Simulation summary

compound & space group & functional & result \\
\hline
Ti3Co2Cu & P4/mmm & r²SCAN & distance to the convex hull 37 meV per atom; energy of cohesion 4.85 eV atom⁻¹; Fermi-level density of states 0.60 per eV per atom; unrenormalized Sommerfeld coefficient γ$_0$ 8.52 mJ/(mol K²); ρ 6.56 g/cm3 \\
Ag$_2$Ba$_5$Mg & I4/mcm & r²SCAN & distance to the convex hull 2 meV per atom; energy of cohesion 2.35 eV atom⁻¹; Fermi-level density of states 0.78 per eV per atom; unrenormalized Sommerfeld coefficient γ$_0$ 14.72 mJ/(mol K²); ρ 4.33 g/cm3 \\
K$_3$NpPa$_2$Se$_6$ & C2/m & r2SCAN+rVV10 & distance to the convex hull 23 meV per atom; energy of cohesion 4.77 eV atom⁻¹; Fermi-level density of states 0.36 per eV per atom; unrenormalized Sommerfeld coefficient γ$_0$ 10.3 mJ/(mol K²); ρ 6.10 g/cm3; formation enthalpy with spin-orbit coupling -1.617 eV atom⁻¹ \\
Ta$_2$VW$_3$ & P4/mmm & r²SCAN & distance to the convex hull 70 meV per atom; energy of cohesion 7.48 eV atom⁻¹; Fermi-level density of states 0.79 per eV per atom; unrenormalized Sommerfeld coefficient γ$_0$ 11.22 mJ/(mol K²); ρ 16.64 g/cm3; formation enthalpy with spin-orbit coupling -0.061 eV atom⁻¹ \\
PdRh$_3$Sb$_2$ & Pmc2$_1$ & r²SCAN & distance to the convex hull 11 meV per atom; energy of cohesion 4.66 eV atom⁻¹; Fermi-level density of states 0.29 per eV per atom; unrenormalized Sommerfeld coefficient γ$_0$ 4.14 mJ/(mol K²); ρ 11.04 g/cm3; formation enthalpy with spin-orbit coupling -0.399 eV atom⁻¹ \\
GaMg$_6$Zn$_5$ & Cmmm & r²SCAN & distance to the convex hull 69 meV per atom; energy of cohesion 1.78 eV atom⁻¹; Fermi-level density of states 0.29 per eV per atom; unrenormalized Sommerfeld coefficient γ$_0$ 8.3 mJ/(mol K²); ρ 4.27 g/cm3 \\
Y5Ni3 & P63/mcm & r²SCAN & distance to the convex hull 87 meV per atom; energy of cohesion 4.52 eV atom⁻¹; Fermi-level density of states 0.96 per eV per atom; unrenormalized Sommerfeld coefficient γ$_0$ 18.08 mJ/(mol K²); ρ 5.70 g/cm3 \\
GeInSr$_2$Te$_5$ & Cmc2$_1$ & r2SCAN+rVV10 & distance to the convex hull 77 meV per atom; energy of cohesion 3.55 eV atom⁻¹; Fermi-level density of states 0.31 per eV per atom; unrenormalized Sommerfeld coefficient γ$_0$ 6.57 mJ/(mol K²); ρ 5.62 g/cm3; formation enthalpy with spin-orbit coupling -0.975 eV atom⁻¹ \\